Computed values

Ac3PmCs4S8 (space group No. 166)
functional: r²SCAN+rVV10
mean atomic volume: 34 A^3/atom

Al5CuAg4 (space group No. 123)
functional: DFT (PBEsol)
mean atomic volume: 16 A^3/atom

Tl3Pu (space group No. 221)
functional: PET-OMat-S (machine-learned potential)
mean atomic volume: 28 A^3/atom

YLa2K3O6 (space group No. 12)
functional: r2SCAN meta-GGA
mean atomic volume: 18 A^3/atom

ZnTi3O (space group No. 63)
functional: r2SCAN meta-GGA
mean atomic volume: 13 A^3/atom

CaYNi2In4 (space group Amm2)
functional: r2SCAN meta-GGA
mean atomic volume: 21 A^3/atom

NbNaCs2I6 (space group No. 225)
functional: r²SCAN+rVV10
mean atomic volume: 41 A^3/atom

AlReSi (space group No. 129)
functional: vdW-DF-cx
mean atomic volume: 14 A^3/atom

PtRh2Sc3 (space group No. 123), ε_biax = -3% in the (001) plane
functional: DFT (PBEsol)
mean atomic volume: 16 A^3/atom

K2Cs4SbP (space group No. 187)
functional: PET-MAD-S 1.6 (machine-learned potential)
mean atomic volume: 47 A^3/atom

CdScCsF6 (space group No. 149)
functional: HSE06 hybrid DFT
mean atomic volume: 21 A^3/atom

Sn2GeF8 (space group C2/m)
functional: r²SCAN+rVV10
mean atomic volume: 16 A^3/atom